Q: What does DFT-r2SCAN give for Sc2Rh4GaSn (R-3m)?
A: The wavelength (dip in reflectance) is 510 nm and the reflectance (dip in reflectance) is 39 %.

Q: What does DFT-r2SCAN give for V4WRu5 (P4/mmm)?
A: The wavelength (dip in reflectance) is 600 nm and the reflectance (dip in reflectance) is 59 %.

Q: What does DFT-r2SCAN give for MnNiRhIn (F-43m)?
A: The wavelength (dip in reflectance) is 410 nm and the reflectance (dip in reflectance) is 36 %.

Task: estimate the DFT-r2SCAN result for La6CuAu5 (Immm).
Answer: wavelength (dip in reflectance) 750 nm and reflectance (dip in reflectance) 54 %

Task: estimate the DFT-r2SCAN result for La5NiZn4 (P4/mmm).
Answer: wavelength (dip in reflectance) 620 nm and reflectance (dip in reflectance) 57 %

Q: What does DFT-r2SCAN give for La3TiAs5 (P63/mcm)?
A: The wavelength (dip in reflectance) is 430 nm and the reflectance (dip in reflectance) is 39 %.

Q: What does DFT-r2SCAN give for Y2MgZn4Ga3 (P-4m2)?
A: The wavelength (dip in reflectance) is 440 nm and the reflectance (dip in reflectance) is 53 %.

Q: What does r2SCAN+rVV10 give for InSnTe2 (R-3m)?
A: The wavelength (dip in reflectance) is 420 nm and the reflectance (dip in reflectance) is 57 %.